Simulation summary

Pb2CdSnS4 (space group P4/mmm) by DFT-r2SCAN -> energy relative to the ordered P4mm structure 14.60 meV/atom